Computed values

At the r2SCAN meta-GGA level, tetragonal Rb<sub>2</sub>KInF<sub>6</sub> shows an E<sub>hull</sub> of 0.0 meV per atom, an energy of cohesion of 4.00 eV atom⁻¹ and a crystal density of 3.90 g/cc. At the r2SCAN meta-GGA level, AlTaO<sub>4</sub> (space group Pnc2) shows an E<sub>hull</sub> of 40 meV per atom, an energy of cohesion of 6.99 eV atom⁻¹, a crystal density of 7.45 g/cc and an energy of formation including the spin-orbit interaction of -3.167 eV atom⁻¹. As measured, AlTaO4 (alumotantite, Pbcn) has a density of 7.47 g/cm³. At the r2SCAN+rVV10 level, HgZr<sub>4</sub>S<sub>8</sub> (space group R-3m) shows an E<sub>hull</sub> of 71 meV per atom, an energy of cohesion of 5.38 eV atom⁻¹, a crystal density of 3.67 g/cc and an energy of formation including the spin-orbit interaction of -1.581 eV atom⁻¹. According to r2SCAN+U, Co<sub>5</sub>RhO<sub>8</sub> (space group R-3m) has an E<sub>hull</sub> of 3 meV per atom and a crystal density of 6.33 g/cc. According to r2SCAN meta-GGA, YCoH<sub>4</sub> (space group Cmcm) has an E<sub>hull</sub> of 0.0 meV per atom, an energy of cohesion of 3.56 eV atom⁻¹ and a crystal density of 5.11 g/cc. According to r2SCAN meta-GGA, Na<sub>4</sub>Ga<sub>3</sub>Ge<sub>3</sub>O<sub>12</sub>Br (space group P-43n) has an E<sub>hull</sub> of 0.0 meV per atom, an energy of cohesion of 4.59 eV atom⁻¹ and a crystal density of 3.40 g/cc. According to r2SCAN meta-GGA, Fr<sub>2</sub>NaCoH<sub>6</sub> (space group P-3m1) has an E<sub>hull</sub> of 0.0 meV per atom, a crystal density of 4.77 g/cc and an energy of formation including the spin-orbit interaction of -0.270 eV atom⁻¹. At the r2SCAN meta-GGA level, Ba<sub>6</sub>SrZr(BO<sub>3</sub>)<sub>6</sub> (space group R-3) shows an E<sub>hull</sub> of 0.0 meV per atom, an energy of cohesion of 6.48 eV atom⁻¹ and a crystal density of 4.81 g/cc. At the r2SCAN meta-GGA level, RbSnH<sub>3</sub> (space group Pnma) shows an E<sub>hull</sub> of 23 meV per atom, an energy of cohesion of 2.34 eV atom⁻¹, a crystal density of 3.27 g/cc and an energy of formation including the spin-orbit interaction of -0.135 eV atom⁻¹. At the r2SCAN meta-GGA level, ScAl(BO<sub>3</sub>)<sub>2</sub> (space group R-3) shows an E<sub>hull</sub> of 2 meV per atom, an energy of cohesion of 6.82 eV atom⁻¹ and a crystal density of 3.53 g/cc. At the r2SCAN+rVV10 level, SrCaTe2 (space group P4/mmm) shows an E<sub>hull</sub> of 22 meV per atom, an energy of cohesion of 4.25 eV atom⁻¹, a crystal density of 4.59 g/cc and an energy of formation including the spin-orbit interaction of -1.953 eV atom⁻¹. At the r2SCAN meta-GGA level, Rb<sub>2</sub>Co<sub>2</sub>RhS<sub>4</sub> (space group Fmmm) shows an E<sub>hull</sub> of 8 meV per atom, an energy of cohesion of 3.97 eV atom⁻¹ and a crystal density of 4.22 g/cc. According to r2SCAN meta-GGA, Ca<sub>4</sub>SiP<sub>4</sub> (space group P4<sub>2</sub>/nmc) has an E<sub>hull</sub> of 29 meV per atom, an energy of cohesion of 4.15 eV atom⁻¹ and a crystal density of 2.49 g/cc. According to r2SCAN+rVV10, NbOI<sub>3</sub> (space group C2) has an E<sub>hull</sub> of 1 meV per atom, an energy of cohesion of 4.00 eV atom⁻¹, a crystal density of 5.19 g/cc and an energy of formation including the spin-orbit interaction of -1.200 eV atom⁻¹. According to r2SCAN meta-GGA, starovaite (KCu<sub>5</sub>V<sub>3</sub>O<sub>13</sub>) has an E<sub>hull</sub> of 12 meV per atom, an energy of cohesion of 4.96 eV atom⁻¹ and a crystal density of 4.53 g/cc. At the r2SCAN meta-GGA level, FrS<sub>2</sub>AtO<sub>8</sub> (space group C2/m) shows an E<sub>hull</sub> of 0.0 meV per atom, a crystal density of 4.38 g/cc and an energy of formation including the spin-orbit interaction of -1.356 eV atom⁻¹. At the r2SCAN+U level, InCr(BF<sub>4</sub>)F<sub>2</sub> (space group P1) shows an E<sub>hull</sub> of 92 meV per atom and a crystal density of 3.28 g/cc. At the r2SCAN+rVV10 level, CaSb2F12 (space group P-1) shows an E<sub>hull</sub> of 0.0 meV per atom, an energy of cohesion of 4.11 eV atom⁻¹, a crystal density of 3.99 g/cc and an energy of formation including the spin-orbit interaction of -2.876 eV atom⁻¹. According to r2SCAN+U, La<sub>2</sub>MgVO<sub>6</sub> (space group R-3) has an E<sub>hull</sub> of 0.0 meV per atom and a crystal density of 6.26 g/cc. At the r2SCAN+rVV10 level, C<sub>18</sub>H<sub>16</sub>O<sub>3</sub> (space group P-1) shows an E<sub>hull</sub> of 189 meV per atom, an energy of cohesion of 5.15 eV atom⁻¹ and a crystal density of 1.38 g/cc. According to r2SCAN meta-GGA, InSbF<sub>6</sub> (space group C2/m) has an E<sub>hull</sub> of 97 meV per atom, an energy of cohesion of 3.82 eV atom⁻¹, a crystal density of 4.06 g/cc and an energy of formation including the spin-orbit interaction of -2.537 eV atom⁻¹. According to r2SCAN+U+rVV10, CrF<sub>3</sub> (space group C2/m) has an E<sub>hull</sub> of 99 meV per atom and a crystal density of 3.67 g/cc. When CrF3 (R-3c) is measured, the density is 3.78 g/cm³. According to r2SCAN+U, Ba<sub>2</sub>CuZnCr<sub>2</sub>F<sub>14</sub> (space group C2/c) has an E<sub>hull</sub> of 17 meV per atom and a crystal density of 4.94 g/cc. According to r2SCAN meta-GGA, Lu<sub>3</sub>TaO<sub>7</sub> (space group C222<sub>1</sub>) has an E<sub>hull</sub> of 14 meV per atom, an energy of cohesion of 7.37 eV atom⁻¹, a crystal density of 9.68 g/cc and an energy of formation including the spin-orbit interaction of -3.658 eV atom⁻¹. At the r2SCAN+U level, K<sub>2</sub>CaPu<sub>3</sub>O<sub>12</sub> (space group P-1) shows an E<sub>hull</sub> of 61 meV per atom and a crystal density of 6.01 g/cc. At the r2SCAN+U level, MgCo<sub>4</sub>O<sub>8</sub> (space group C2/m) shows an E<sub>hull</sub> of 97 meV per atom and a crystal density of 4.91 g/cc. According to r2SCAN meta-GGA, CoRuSb<sub>4</sub> (space group P2/m) has an E<sub>hull</sub> of 31 meV per atom, an energy of cohesion of 3.71 eV atom⁻¹, a crystal density of 8.62 g/cc and an energy of formation including the spin-orbit interaction of -0.172 eV atom⁻¹. According to r2SCAN+U, Mg<sub>3</sub>ZnV<sub>8</sub>O<sub>16</sub> (space group C2) has an E<sub>hull</sub> of 0.0 meV per atom and a crystal density of 4.45 g/cc. According to r2SCAN+U, Co<sub>2</sub>As<sub>2</sub>O<sub>7</sub> (space group P1) has an E<sub>hull</sub> of 20 meV per atom and a crystal density of 4.83 g/cc. At the r2SCAN+U+rVV10 level, K<sub>3</sub>NaCr<sub>2</sub>Cl<sub>9</sub> (space group P-3m1) shows an E<sub>hull</sub> of 39 meV per atom and a crystal density of 2.55 g/cc. According to r2SCAN meta-GGA, Ag<sub>2</sub>Mo<sub>3</sub>Te<sub>3</sub>O<sub>16</sub> (space group C2) has an E<sub>hull</sub> of 8 meV per atom, an energy of cohesion of 4.59 eV atom⁻¹, a crystal density of 5.54 g/cc and an energy of formation including the spin-orbit interaction of -1.462 eV atom⁻¹. According to r2SCAN+U, CoRhF6 (space group P-1) has an E<sub>hull</sub> of 0.0 meV per atom and a crystal density of 4.72 g/cc.